Computed values

Q: What does HSE06 with spin-orbit coupling give for trigonal Ba8Bi3C6H6Te3I4F15 (#143)?
A: The bandgap calculated using HSE06 with SOC is 0.00 eV.